DFT results

crystal & space group & system & theory & electronic specific heat coefficient [mJ/(mol K²)] \\
\hline
trigonal VW$_3$Si$_2$C$_6$ & #156 & at 5 GPa & PBEsol+DMFT & 20.72 \\
trigonal Cr$_3$NbCN$_3$ & #156 & - & PBEsol+DMFT & 14.400 \\
tetragonal Al$_4$Fe$_5$Si & #123 & (110)-plane biaxial strain: -3% & PBEsol+DMFT & 40.16 \\
tetragonal GaFePdHf & #119 & applied [001]–[110] shear of +1.2% & PBEsol+DMFT & 21.060 \\
monoclinic VCu$_2$TeS$_3$ & #8 & - & PBEsol+DMFT & 11.662 \\
orthorhombic AlSn$_5$Co$_6$ & #65 & - & PBEsol+DMFT & 66.38 \\
PdNi2In & P4/mmm & - & PBEsol+DMFT & 26.424 \\
monoclinic MoWNb & #12 & at 16 GPa & PBEsol+DMFT & 3.489 \\
rhombohedral InMoO$_2$ & #166 & - & PBEsol+DMFT & 4.904 \\
cubic CdRuBa$_2$O$_6$ & #225 & in the unit cell of Ba$_2$RuZnO$_6$ & PBEsol+DMFT & 56.45 \\
orthorhombic PdNiCaGeSi & #28 & 2:2 superlattice & PBEsol+DMFT & 5.360 \\
rhombohedral GaZnNiLa & #160 & - & PBEsol+DMFT & 11.036 \\